DFT results

Within r2SCAN with HSE06 band edges, Cl on O's site in K5Y2Si4O13F (P21/m) (site 2e at 0.72 0.25 0.49) is found to have a photoluminescence linewidth at 300 K for recombination of a valence-band hole with the defect in charge state -1 of 0.86 eV.
Within r2SCAN+rVV10 with HSE06 band edges, Nb on Th's site in Rb2SrThS4 (P2/m) (remark: further charges may be stable) is found to have a luminescence band width at 300 K for capture of an electron by the defect with charge +1 of 0.40 eV.
A Fe-on-La substitution (Fe_{La}) in lanthanum bismuth selenide (LaBi₃Se₆) (P2₁/m, no. 11) was studied in r2SCAN+rVV10 with HSE06 band edges, where its luminescence band width at 300 K for capture of an electron by the defect with charge 0 equals 0.28 eV.
A Sr-on-C substitution (Sr_{C}) in 4H-carborundum (Wyckoff site 2a, x = 0, y = 0, z = 0.19) was studied in DD-RSH-CAM (remark: further charges may be stable), where its photoluminescence linewidth at 300 K for recombination of a valence-band hole with the defect in charge state +2 equals 0.37 eV.
Interstitial Se in CaMgSe2 (R-3m) was studied in r2SCAN with HSE06 band edges, where its luminescence band width at 300 K for capture of an electron by the defect with charge +1 equals 0.37 eV.
Within r2SCAN with HSE06 band edges, a La-on-Ca substitution (La_{Ca}) in calcium palladium oxide (Ca₂PdO₄) (Pbam, no. 55) (remark: further charges may be stable) is found to have a photoluminescence linewidth at 300 K for recombination of a valence-band hole with the defect in charge state 0 of 0.49 eV.
Within r2SCAN with HSE06 band edges, Be on B's site in Al7BN8 (Cm) (remark: further charges may be stable) is found to have a luminescence band width at 300 K for capture of an electron by the defect with charge 0 of 0.68 eV.
Within r2SCAN with HSE06 band edges, a N-on-O substitution (N_{O}) in Li₄GeO₄ (lithium orthogermanate) (Cmcm, no. 63) (8f site at (0, 0.2, 0.51)) is found to have a photoluminescence linewidth at 300 K for recombination of a valence-band hole with the defect in charge state -1 of 0.73 eV.